DFT results

hexagonal AuGaO2 in P63/mmc | r2SCAN | isochoric heat capacity (50 K): 18.0 J/(mol K) | isochoric heat capacity (100 K): 36.8 J/(mol K) | isochoric heat capacity (200 K): 64.4 J/(mol K) | isochoric heat capacity (298 K): 79.2 J/(mol K) | isochoric heat capacity (600 K): 93.6 J/(mol K) | isochoric heat capacity (1000 K): 97.6 J/(mol K)
non-crystalline Ta0.59Al0.41Ox | r2SCAN+rVV10 (remark: a learned potential made the glass) | vibrational entropy at 300 K: 2.15 k_B per atom | zero-point energy: 78.9 meV/atom
orthorhombic Ti6FeCo in Amm2 | r2SCAN | energy above hull: 90 meV/atom | cohesive energy: 4.76 eV/atom | states at Fermi level: 0.98 per eV per atom | unenhanced Sommerfeld coefficient: 18.48 mJ/(mol K²) | density: 5.37 g/cm³
Co4Ni in Immm, (001) surface, 6.1 Å film | PBEsol+DMFT | electronic heat capacity coefficient γ: 107.40 mJ/(mol K²)
Heusler Ru2HfAl | r2SCAN | energy above hull: 13 meV/atom | cohesive energy: 6.43 eV/atom | states at Fermi level: 0.88 per eV per atom | unenhanced Sommerfeld coefficient: 8.28 mJ/(mol K²) | density: 11.2 g/cm³ | formation energy with spin-orbit coupling: -0.796 eV/atom
tetragonal Ca2MgPd4P3 in P-4m2 | r2SCAN | energy above hull: 113 meV/atom | cohesive energy: 4.12 eV/atom | states at Fermi level: 0.48 per eV per atom | unenhanced Sommerfeld coefficient: 11.3 mJ/(mol K²) | density: 5.90 g/cm³
SrPd5 in P6/mmm | r2SCAN | energy above hull: 0.0 meV/atom | cohesive energy: 4.10 eV/atom | states at Fermi level: 0.87 per eV per atom | unenhanced Sommerfeld coefficient: 12.24 mJ/(mol K²) | density: 9.24 g/cm³; vs expt.: density = 9.266 g/cm³ (Cu5Ca type)
tetragonal PtNi3Ge2 in P4mm | PBEsol+DMFT | electronic heat capacity coefficient γ: 3.402 mJ/(mol K²)
tetragonal Cu2AlInSe4 in I-4 | PBEsol | mean linear thermal expansion coefficient at 300 K: 6.642 10⁻⁶/K | mean Grüneisen parameter at 300 K: 0.786 | heat capacity at constant pressure at 300 K: 188.32 J/(mol K) | entropy at 298.15 K: 293.44 J/(mol K)
monoclinic GdV(PO4)2 in C2 | r2SCAN+U | isochoric heat capacity (50 K): 28 J/(mol K) | isochoric heat capacity (100 K): 78 J/(mol K) | isochoric heat capacity (200 K): 151 J/(mol K) | isochoric heat capacity (298 K): 196 J/(mol K) | isochoric heat capacity (600 K): 259 J/(mol K) | isochoric heat capacity (1000 K): 283 J/(mol K)
tetragonal Ni15CuGe4 in P4/mmm | r2SCAN | energy above hull: 22 meV/atom | cohesive energy: 4.63 eV/atom | states at Fermi level: 0.70 per eV per atom | unenhanced Sommerfeld coefficient: 33.2 mJ/(mol K²) | density: 9.34 g/cm³
tetragonal WCo5Al4 in P4/mmm | r2SCAN | energy above hull: 29 meV/atom | cohesive energy: 5.00 eV/atom | states at Fermi level: 0.24 per eV per atom | unenhanced Sommerfeld coefficient: 5.8 mJ/(mol K²) | density: 8.26 g/cm³ | formation energy with spin-orbit coupling: -0.398 eV/atom
Mn3CrS6 in R-3 | r2SCAN | vibrational entropy (50 K): 20 J/(mol K) | vibrational entropy (100 K): 79 J/(mol K) | vibrational entropy (200 K): 198 J/(mol K) | vibrational entropy (298 K): 285 J/(mol K) | vibrational entropy (600 K): 451 J/(mol K) | vibrational entropy (1000 K): 577 J/(mol K)
tetragonal SrScPt in P4/nmm | r2SCAN | energy above hull: 5 meV/atom | cohesive energy: 4.73 eV/atom | states at Fermi level: 0.98 per eV per atom | unenhanced Sommerfeld coefficient: 6.96 mJ/(mol K²) | density: 6.69 g/cm³ | formation energy with spin-orbit coupling: -0.887 eV/atom
La6As3TeSe2 in C2/m | r2SCAN+rVV10 | energy above hull: 11 meV/atom | cohesive energy: 5.57 eV/atom | states at Fermi level: 0.41 per eV per atom | unenhanced Sommerfeld coefficient: 11.5 mJ/(mol K²) | density: 6.26 g/cm³ | formation energy with spin-orbit coupling: -2.031 eV/atom
half-Heusler HfIrAs | r2SCAN | energy above hull: 0.0 meV/atom | cohesive energy: 6.45 eV/atom | states at Fermi level: 0.005 per eV per atom | unenhanced Sommerfeld coefficient: 0.036 mJ/(mol K²) | density: 13.05 g/cm³ | formation energy with spin-orbit coupling: -0.995 eV/atom
Y5In2Te2 in Cmce | r2SCAN+rVV10 | energy above hull: 0.0 meV/atom | cohesive energy: 4.61 eV/atom | states at Fermi level: 0.41 per eV per atom | unenhanced Sommerfeld coefficient: 8.73 mJ/(mol K²) | density: 6.08 g/cm³ | formation energy with spin-orbit coupling: -1.047 eV/atom
orthorhombic Zr3Cu4Si4 in Immm | r2SCAN | energy above hull: 0.0 meV/atom | cohesive energy: 5.29 eV/atom | states at Fermi level: 0.44 per eV per atom | unenhanced Sommerfeld coefficient: 11.3 mJ/(mol K²) | density: 6.51 g/cm³
cubic V7Ge in Pm-3 | r2SCAN, harmonic, at constant volume | harmonic heat capacity at 298 K by r2SCAN: 180.8 J/(mol K)
monoclinic YbFe(OH)2Cl2 in Cm | r2SCAN+U+rVV10 | energy above hull: 105 meV/atom | states at Fermi level: 0.60 per eV per atom | unenhanced Sommerfeld coefficient: 11.36 mJ/(mol K²) | density: 4.86 g/cm³ | formation energy with spin-orbit coupling: -1.743 eV/atom
orthorhombic LaPtZn4 in Pmma | r2SCAN | energy above hull: 89 meV/atom | cohesive energy: 3.09 eV/atom | states at Fermi level: 0.53 per eV per atom | unenhanced Sommerfeld coefficient: 7.50 mJ/(mol K²) | density: 8.72 g/cm³ | formation energy with spin-orbit coupling: -0.497 eV/atom
Sc2AlSi in Amm2 | r2SCAN | energy above hull: 55 meV/atom | cohesive energy: 4.74 eV/atom | states at Fermi level: 0.58 per eV per atom | unenhanced Sommerfeld coefficient: 5.48 mJ/(mol K²) | density: 3.07 g/cm³
cubic TiMnCo4 in F-43m | r2SCAN | energy above hull: 37 meV/atom | cohesive energy: 4.68 eV/atom | states at Fermi level: 1.03 per eV per atom | unenhanced Sommerfeld coefficient: 14.52 mJ/(mol K²) | density: 7.65 g/cm³
rhombohedral Ti2V2C3N in R-3m | PBEsol+DMFT | electronic heat capacity coefficient γ: 10.480 mJ/(mol K²)
orthorhombic YCo2P2 in Fmmm | PBEsol+DMFT | electronic heat capacity coefficient γ: 29.345 mJ/(mol K²)
orthorhombic VCrNi6 in Pmm2 | r2SCAN | energy above hull: 24 meV/atom | cohesive energy: 4.60 eV/atom | states at Fermi level: 0.87 per eV per atom | unenhanced Sommerfeld coefficient: 16.40 mJ/(mol K²) | density: 8.68 g/cm³
non-crystalline Si-Al-O-N (cation ratio Si:Al = 80:20, N/(N+O) = 0.48) | r2SCAN+rVV10 (remark: a learned potential made the glass) | vibrational entropy at 300 K: 1.41 k_B per atom | zero-point energy: 106 meV/atom
a-Fe–Co–Ta–B (45 at.% Fe, 15 at.% Co, 13 at.% Ta and 27 at.% B) | r2SCAN (remark: a learned potential made the glass) | vibrational entropy at 300 K: 3.05 k_B per atom | zero-point energy: 51.5 meV/atom
MgGaAl in Pnma | r2SCAN | energy above hull: 0.0 meV/atom | cohesive energy: 2.83 eV/atom | states at Fermi level: 0.28 per eV per atom | unenhanced Sommerfeld coefficient: 2.01 mJ/(mol K²) | density: 3.66 g/cm³
cubic TlBi12O20 in I23 | r2SCAN, harmonic | ratio of the lowest phonon gap's upper edge to its lower (1 if there is no gap) by r2SCAN: 1.12 | zero-point energy by r2SCAN: 44.7 meV per atom | vibrational entropy at 298 K by r2SCAN: 1010 J/(mol K)
tetragonal Mn11Pd21 in P4/mmm | r2SCAN, quasi-harmonic to first order, at constant pressure, with the electrons' part, if any | heat capacity at constant pressure at 300 K by r2SCAN: 794 J/(mol K)
UFe4Al8 in I4/mmm | r2SCAN | energy above hull: 0.0 meV/atom | cohesive energy: 4.38 eV/atom | states at Fermi level: 0.53 per eV per atom | unenhanced Sommerfeld coefficient: 16.2 mJ/(mol K²) | density: 5.88 g/cm³ | formation energy with spin-orbit coupling: -0.313 eV/atom; vs expt.: density = 5.83 g/cm³ (ThMn12 type)